Task: estimate the r2SCAN result for Ir2 Pd1 Sc4 Zn1 (No. 166).
Answer: energy above the ground-state hull 4 meV per atom, cohesive energy 5.40 eV per atom, density of states at the Fermi level 0.56 per eV per atom, Sommerfeld constant without mass enhancement 10.64 mJ/(mol K²), ρ 8.86 g cm⁻³ and SOC-corrected formation energy -0.904 eV per atom

Q: What does PBEsol+DMFT give for Co1 Rh3 (No. 221)?
A: The Sommerfeld coefficient γ is 27.728 mJ/(mol K²).

Q: What does r2SCAN give for Bi1 Pt2 Y2 (No. 127)?
A: The energy above the ground-state hull is 79 meV per atom, the cohesive energy is 5.54 eV per atom, the density of states at the Fermi level is 0.43 per eV per atom, the Sommerfeld constant without mass enhancement is 5.05 mJ/(mol K²), the ρ is 11.34 g cm⁻³ and the SOC-corrected formation energy is -1.107 eV per atom.

Task: estimate the r2SCAN result for Cu4 Si4 Yb3 (No. 71).
Answer: energy above the ground-state hull 22 meV per atom, cohesive energy 4.20 eV per atom, density of states at the Fermi level 1.28 per eV per atom, Sommerfeld constant without mass enhancement 33.1 mJ/(mol K²), ρ 8.12 g cm⁻³ and SOC-corrected formation energy -0.561 eV per atom

Q: What does r2SCAN+rVV10 give for PbH2 (P4/nmm)?
A: The energy above the ground-state hull is 68 meV per atom, the cohesive energy is 2.53 eV per atom, the density of states at the Fermi level is 0.10 per eV per atom, the Sommerfeld constant without mass enhancement is 0.72 mJ/(mol K²), the ρ is 5.79 g cm⁻³ and the SOC-corrected formation energy is 0.060 eV per atom.

Q: What does r2SCAN give for Ag1 C1 Ti3 (No. 63)?
A: The energy above the ground-state hull is 56 meV per atom, the cohesive energy is 5.33 eV per atom, the density of states at the Fermi level is 0.78 per eV per atom, the Sommerfeld constant without mass enhancement is 9.20 mJ/(mol K²) and the ρ is 5.93 g cm⁻³.

Task: estimate the r2SCAN result for Mn3Ni4Al (I4/mmm).
Answer: energy above the ground-state hull 15 meV per atom, cohesive energy 4.37 eV per atom, density of states at the Fermi level 0.42 per eV per atom, Sommerfeld constant without mass enhancement 7.92 mJ/(mol K²) and ρ 7.25 g cm⁻³

Task: estimate the r2SCAN result for Ga1 Mn1 Pt3 (No. 15).
Answer: energy above the ground-state hull 69 meV per atom, cohesive energy 5.22 eV per atom, density of states at the Fermi level 0.35 per eV per atom, Sommerfeld constant without mass enhancement 4.15 mJ/(mol K²), ρ 15.86 g cm⁻³ and SOC-corrected formation energy -0.567 eV per atom

Q: What does PBEsol+DMFT give for Li2 Pd5 Sb1 (No. 139)?
A: The Sommerfeld coefficient γ is 7.568 mJ/(mol K²).

Q: What does r2SCAN give for Ir3 Pd1 Y4 (No. 123)?
A: The energy above the ground-state hull is 2 meV per atom, the cohesive energy is 6.14 eV per atom, the density of states at the Fermi level is 0.44 per eV per atom, the Sommerfeld constant without mass enhancement is 8.40 mJ/(mol K²), the ρ is 10.64 g cm⁻³ and the SOC-corrected formation energy is -0.869 eV per atom.

Task: estimate the r2SCAN result for Ni1 Pd4 (No. 139).
Answer: energy above the ground-state hull 2 meV per atom, cohesive energy 4.23 eV per atom, density of states at the Fermi level 0.95 per eV per atom, Sommerfeld constant without mass enhancement 11.20 mJ/(mol K²) and ρ 11.36 g cm⁻³

Q: What does r2SCAN+rVV10 give for La2 S1 Se1 (No. 123)?
A: The energy above the ground-state hull is 22 meV per atom, the cohesive energy is 5.91 eV per atom, the density of states at the Fermi level is 0.60 per eV per atom, the Sommerfeld constant without mass enhancement is 5.68 mJ/(mol K²) and the ρ is 6.04 g cm⁻³.

Q: What does harmonic phonons (r2SCAN+U, with PBEsol+U's Born charges) give for Mg3FeO4 (C2/m) (element: Mg)?
A: The upper limit over lower limit of the lowest-frequency gap in the r2SCAN+U phonon spectrum (set to 1 without a gap) is 1, the vibrational zero-point energy at the r2SCAN+U level is 68.7 meV per atom, the phonon entropy at 298 K calculated with r²SCAN+U is 124.8 J/(mol K), the harmonic isochoric heat capacity at 298 K from r2SCAN with a Hubbard U correction is 152.0 J/(mol K), the mean magnesium vibration frequency ⟨ω⟩ at the r²SCAN+U level is 345 1/cm and the Mg mean force constant ⟨F⟩ from r2SCAN+U is 186 N/m.

Task: estimate the r2SCAN result for Au1 Cu1 Li4 Sb2 (No. 115).
Answer: energy above the ground-state hull 32 meV per atom, cohesive energy 2.87 eV per atom, density of states at the Fermi level 0.004 per eV per atom, Sommerfeld constant without mass enhancement 0.08 mJ/(mol K²), ρ 6.65 g cm⁻³ and SOC-corrected formation energy -0.529 eV per atom

Task: estimate the r2SCAN+rVV10 result for B1 C1 Pr2 (No. 12).
Answer: energy above the ground-state hull 0.0 meV per atom, density of states at the Fermi level 0.60 per eV per atom, Sommerfeld constant without mass enhancement 5.64 mJ/(mol K²) and ρ 5.64 g cm⁻³

Q: What does r2SCAN+rVV10 give for Sr2RhAs2 (C2/m)?
A: The energy above the ground-state hull is 106 meV per atom, the cohesive energy is 4.19 eV per atom, the density of states at the Fermi level is 0.53 per eV per atom, the Sommerfeld constant without mass enhancement is 6.20 mJ/(mol K²) and the ρ is 5.78 g cm⁻³.